DyNbO4 (I41/a), interstitial H by derived from HSE06, and from the study of a defect (r2SCAN, against HSE06's band edges) (remark: 4f levels left out) → E_form(H⁺) at the H donor level 2.21 eV